ZnTe, doped with 10^16.3 cm⁻³ Li, grown at 1000 °C with anion share 0.7 and 10^0 bar of hydrogen, annealed at 450 °C
functional: r2SCAN
log10 of the hole concentration in cm⁻³: 18.94
log10 of the compensating charge density in e/cm³: 13.13
solid solubility as log10(atoms/cm³): 20.64
supersaturation Δμ: -1.31 eV

WS2:Ta ([Ta] = 10^19.3 cm⁻³, growth temperature 900 °C, anion share 0)
functional: HSE06 defect energies with mass action
log10 of the hole concentration in cm⁻³: 18.05
solid solubility as log10(atoms/cm³): 20.61
supersaturation Δμ: -0.811 eV

4H-SiC sample with 10^18.3 aluminum impurity atoms per cubic centimeter, grown at an anion share of 1 and a temperature of 1700 °C
functional: r2SCAN
log10 of the hole concentration in cm⁻³: 17.67
supersaturation Δμ: -1.34 eV

GaP–GaAs alloy (40% GaAs) doped with Be to 10^19.9 cm⁻³ and grown at 600 °C at anion share 0.4
functional: r2SCAN
log10 of the hole concentration in cm⁻³: 19.90
log10 of the compensating charge density in e/cm³: 16.59
solid solubility as log10(atoms/cm³): 19.77
supersaturation Δμ: 0.0487 eV